r2SCAN+rVV10 gives Ba6As2NSe in P21/c a distance between the nearest barium and nitrogen atoms of 2.74 angstrom, a distance between the nearest barium and selenium atoms of 3.17 angstrom and a distance between the nearest barium and arsenic atoms of 3.29 angstrom.
r2SCAN predicts that Ba2Ir2Sn2B in C2/m has a distance between the nearest iridium and boron atoms of 1.93 angstrom, a distance between the nearest iridium and tin atoms of 2.65 angstrom and a distance between the nearest barium and boron atoms of 3.12 angstrom.
r2SCAN+U predicts that monoclinic NiAl2O4 in #8 has a distance between the nearest aluminum and oxygen atoms of 1.77 angstrom and a distance between the nearest nickel and oxygen atoms of 1.93 angstrom.
r2SCAN+U gives Mn3ClF5 in Cmmm a distance between the nearest manganese and fluorine atoms of 2.06 angstrom and a distance between the nearest manganese and chlorine atoms of 2.41 angstrom.
r2SCAN gives cubic TiCo4Ga in #216 a NN Co–Co separation of 2.35 angstrom, a distance between the nearest cobalt and gallium atoms of 2.76 angstrom and a distance between the nearest titanium and cobalt atoms of 2.76 angstrom.
r2SCAN+rVV10 gives Ra2Zn2Sb2O in P63/mmc a distance between the nearest zinc and oxygen atoms of 2.04 angstrom, a distance between the nearest radium and oxygen atoms of 2.69 angstrom, a distance between the nearest zinc and antimony atoms of 2.79 angstrom and a distance between the nearest radium and antimony atoms of 3.58 angstrom.
r2SCAN+rVV10 predicts that monoclinic La8Sb4Te3 in #12 has a distance between the nearest lanthanum and antimony atoms of 3.19 angstrom and a distance between the nearest lanthanum and tellurium atoms of 3.22 angstrom.
r2SCAN+U+rVV10 predicts that Cs3PbMn2Br9 in P-3m1 has a distance between the nearest manganese and bromine atoms of 2.66 angstrom, a distance between the nearest lead and bromine atoms of 2.94 angstrom and a distance between the nearest cesium and bromine atoms of 3.87 angstrom.
r2SCAN+rVV10 gives orthorhombic BaCuBi3 in #31 a distance between the nearest copper and bismuth atoms of 2.62 angstrom and a distance between the nearest barium and bismuth atoms of 3.39 angstrom.
r2SCAN+rVV10 predicts that monoclinic Rb2Y2PaSe6 in #12 has a distance between the nearest protactinium and selenium atoms of 2.87 angstrom, a distance between the nearest yttrium and selenium atoms of 2.87 angstrom and a distance between the nearest rubidium and selenium atoms of 3.43 angstrom.
r2SCAN+U predicts that monoclinic TlCrF4 in #15 has a distance between the nearest chromium and fluorine atoms of 1.88 angstrom and a distance between the nearest thallium and fluorine atoms of 2.63 angstrom.
r2SCAN+rVV10 predicts that monoclinic TeSe2 in #12 has a NN Se–Se separation of 2.37 angstrom and a distance between the nearest tellurium and selenium atoms of 2.82 angstrom.